Computed values

C14H17NO3S (#4)
functional: r2SCAN+rVV10
average QTAIM charge of C: -0.02 e
average QTAIM charge of H: 0.14 e
average QTAIM charge of O: -1.41 e
average QTAIM charge of N: -1.19 e
average QTAIM charge of S: 3.39 e